{"compound": "Ba1 F11 Na1 Zr2", "space_group": "I41/a", "method": "r2SCAN", "5p orbital population per Ba atom (occupied states)": 5.9, "occupied Ba 5p band center relative to the valence band maximum [eV]": -8.16, "4d orbital population per Zr atom (occupied states)": 1.4, "occupied Zr 4d band center relative to the valence band maximum [eV]": -2.85, "2p orbital population per F atom (occupied states)": 5.6, "occupied F 2p band center relative to the valence band maximum [eV]": -1.51}